Computed values

r2SCAN+rVV10 predicts that barium copper scandium telluride (BaCuScTe$_3$) [Cmcm] has a total magnetic moment of 0.00 μB/formula unit.
DFT-r2SCAN predicts that NdInVN3 [P4/mmm] (remark: 4f moments left out) has a total magnetic moment of 0.00 μB/formula unit.
DFT-PBEsol predicts that RhCo2Ni [Pmm2] (remark: another spin order may be lower) has a total magnetic moment of 5.00 μB/formula unit.
AM05 predicts that NbCo$_4$Ag intermetallic [F$\bar{4}$3m] has a total magnetic moment of 2.85 μB/formula unit.
DFT-r2SCAN predicts that Cu3PdO4 [P2/m] has a total magnetic moment of 1.00 μB/formula unit.
DFT-r2SCAN predicts that SrAl$_2$O(BO$_3$)$_2$ [P2$_1$/m] has a total magnetic moment of 0.00 μB/formula unit.
DFT-r2SCAN gives CeMgCu$_2$ intermetallic [P6$_3$/mmc] a total magnetic moment of 0.11 μB/formula unit.
DFT-r2SCAN gives calcium indium manganese oxide (Ca$_4$In$_2$Mn$_2$O$_{11}$) [P4/mmm] (remark: not the ground state) a total magnetic moment of 6.00 μB/formula unit.
DFT-r2SCAN gives La$_2$C$_2$I [Pnma] a total magnetic moment of 0.00 μB/formula unit.
r2SCAN+U predicts that Ni$_5$SnO$_4$(BO$_3$)$_2$ [Pnma] has a total magnetic moment of 0.00 μB/formula unit.
HSE06+D3 gives SiTeS [P2$_1$/c] a total magnetic moment of 0.00 μB/formula unit.
DFT-r2SCAN gives CaSn(CO$_3$)$_2$ [P$\bar{1}$] a total magnetic moment of 0.00 μB/formula unit.
r2SCAN+U gives strontium ytterbium manganese oxide (Sr$_3$YbMn$_2$O$_8$) [Amm2] a total magnetic moment of 6.00 μB/formula unit.
DFT (LDA) gives TiIrCoCu intermetallic [F$\bar{4}$3m] a total magnetic moment of 0.23 μB/formula unit.
DFT-r2SCAN predicts that barium rhodium zinc selenide (Ba$_2$RhZnSe$_6$) [Fm$\bar{3}$m] (remark: another spin order may be lower) has a total magnetic moment of 2.78 μB/formula unit.
DFT-r2SCAN gives Ru2FeAl [P4/mmm] a total magnetic moment of 0.00 μB/formula unit.